DFT results

Ba2Zr3MoF20 [P1] by r2SCAN => K0 43 GPa
tetragonal Y5AgAl4 [P4/mmm] by r2SCAN => K0 67 GPa